DFT results

compound  symmetry  theory  result
Ba2Au3GaSb4  P-4m2  r2SCAN+rVV10  cell volume 266.7 Å³; number of formula units Z 1; volume per atom 26.67 Å³
Ga3In2As5  R3m, no. 160  MACE-MPA-0 (machine-learned potential)  unit-cell volume (hexagonal axes) 785.1 Å³; number of formula units Z 3; volume per atom 26.17 Å³